Simulation summary

hybrid DFT (HSE06) predicts that RhIrLa6O14 (space group C2/m) (remark: doubtful) has an energy relative to the composition-weighted average of La3IrO7 and La3RhO7 in their Cmcm forms of -14.71 meV per atom.